Calculations on triclinic Zn2(PO4)(OH) in P-1, no. 2 with r²SCAN yield a temperature derivative of the energy gap at room temperature of -0.89 meV/K, a band gap ZPR of -577 meV, a vibrational correction to the energy gap at room temperature including zero-point motion of -731 meV, a band gap shift ΔEg at room temperature relative to 0 K of -154 meV and an average electronic dielectric constant of 2.90. Calculations on cubic Mg3ZnSe4 in P-43m, no. 215 with r²SCAN yield a slope of Eg(T) at room temperature from lattice expansion alone of -0.07 meV/K, a ΔEg from zero-point lattice expansion of -21 meV and a thermal expansion contribution to the band gap renormalization at room temperature (including zero-point expansion) of -29 meV. Calculations on tetragonal Cu2AlBSe4 in I-4, no. 82 with r²SCAN yield a constant-volume temperature coefficient of the bandgap at room temperature of -0.18 meV/K, an electron-phonon zero-point renormalization of the band gap (fixed lattice) of -52 meV and a fixed-lattice el-ph ΔEg(300 K) including ZPR of -85 meV.